Computed values

Cu2HgGeTe2Se2 in Fmm2, orthorhombic by r²SCAN+rVV10 -> stiffness matrix element C44 28.7 GPa, stiffness matrix element C55 31.0 GPa, stiffness matrix element C66 14.5 GPa
La2MgVO6 in P21/c, monoclinic by r²SCAN+U -> stiffness matrix element C46 -0.1 GPa
BaNb3O7N in Cm, monoclinic by DFT-r2SCAN -> stiffness matrix element C11 145 GPa, stiffness matrix element C12 98.7 GPa, stiffness matrix element C13 84.1 GPa, stiffness matrix element C22 263 GPa, stiffness matrix element C23 96.8 GPa, stiffness matrix element C33 160 GPa
LaMnN2 in P1, triclinic by DFT-r2SCAN -> stiffness matrix element C11 197 GPa, stiffness matrix element C12 90.5 GPa, stiffness matrix element C13 80.9 GPa, stiffness matrix element C22 199 GPa, stiffness matrix element C23 86.2 GPa, stiffness matrix element C33 217 GPa
C11H12N2O in P21 by r²SCAN+rVV10 -> stiffness matrix element C11 19.7 GPa, stiffness matrix element C12 10.1 GPa, stiffness matrix element C13 8.1 GPa, stiffness matrix element C22 16.5 GPa, stiffness matrix element C23 7.7 GPa, stiffness matrix element C33 31.5 GPa
La6C2NF3 in C2/m, monoclinic by DFT-r2SCAN -> stiffness matrix element C46 13.5 GPa
La2C2Cl in C2/c, monoclinic by DFT-r2SCAN -> stiffness matrix element C11 79.0 GPa, stiffness matrix element C12 42.7 GPa, stiffness matrix element C13 31.8 GPa, stiffness matrix element C22 90.5 GPa, stiffness matrix element C23 43.1 GPa, stiffness matrix element C33 116 GPa
TiNi3Ge2 in P63/mmc, hexagonal by DFT-r2SCAN -> stiffness matrix element C11 302 GPa, stiffness matrix element C12 169 GPa, stiffness matrix element C13 115 GPa, stiffness matrix element C33 260 GPa, stiffness matrix element C44 60.5 GPa
Zr3Bi in P21/m, monoclinic by DFT-r2SCAN -> stiffness matrix element C44 62.4 GPa, stiffness matrix element C55 42.5 GPa, stiffness matrix element C66 61.9 GPa, stiffness matrix element C15 -6.5 GPa, stiffness matrix element C25 -5.1 GPa, stiffness matrix element C35 -18.6 GPa
K3SiS3 in C2/m, monoclinic by r²SCAN+rVV10 -> stiffness matrix element C46 -2.1 GPa
BaInAsO in Pmc21, orthorhombic by r²SCAN+rVV10 (remark: elastically unstable) -> stiffness matrix element C44 16.9 GPa, stiffness matrix element C55 8.4 GPa, stiffness matrix element C66 -9.3 GPa
Ti3C2N in Immm, orthorhombic by DFT-r2SCAN -> stiffness matrix element C11 560 GPa, stiffness matrix element C12 133 GPa, stiffness matrix element C13 135 GPa, stiffness matrix element C22 569 GPa, stiffness matrix element C23 132 GPa, stiffness matrix element C33 559 GPa
Mg6SnO8 in Fm-3m, cubic by DFT-r2SCAN -> stiffness matrix element C11 239 GPa, stiffness matrix element C12 89.1 GPa, stiffness matrix element C44 123 GPa
Y3FeAg in P21/m, monoclinic by DFT-r2SCAN -> stiffness matrix element C46 0.9 GPa
BaMn2P2 in I4/mmm, tetragonal by DFT-r2SCAN -> stiffness matrix element C11 126 GPa, stiffness matrix element C12 14.1 GPa, stiffness matrix element C13 30.8 GPa, stiffness matrix element C33 91.3 GPa, stiffness matrix element C44 28.3 GPa, stiffness matrix element C66 41.1 GPa
La6Sb3P2Se in C2/m, monoclinic by r²SCAN+rVV10 -> stiffness matrix element C44 65.5 GPa, stiffness matrix element C55 31.8 GPa, stiffness matrix element C66 29.5 GPa, stiffness matrix element C15 17.1 GPa, stiffness matrix element C25 -9.2 GPa, stiffness matrix element C35 -7.7 GPa